DFT results

the study of a defect in DD-RSH-CAM (with r²SCAN+rVV10's lattice and size correction) gives H at an interstitial site (H_i) in S8O (octasulfur monoxide) in Pca2_1 a defect acceptor ionization energy E_A − E_V from DD-RSH-CAM of 2.89 eV, a DD-RSH-CAM depth of the defect's deepest level from the nearer band edge of 2.22 eV, a DD-RSH-CAM donor ionization energy of interstitial hydrogen (level below E_C) of 2.23 eV and a formation energy of interstitial H⁺ with the Fermi level at the valence band maximum (DD-RSH-CAM, H2 gas reference) of -0.86 eV.